Within HSE06, RbKZnSn in P21/m (under biaxial strain of +3.6% in the (001) plane) (remark: doubtful: the k-points may have missed a band edge, or a crossing of bands) is found to have a calculated E_gap of 0.75 eV.
Within r2SCAN, Au12In5Si2 in C2/m is found to have a calculated E_gap of 0.00 eV.
Within r²SCAN+U, SrNi2V2O8·2H2O in C2/m is found to have a calculated E_gap of 3.17 eV.
Mn3Fe2W(PO4)6 in P1 was studied in r²SCAN+U, where its calculated E_gap equals 0.76 eV.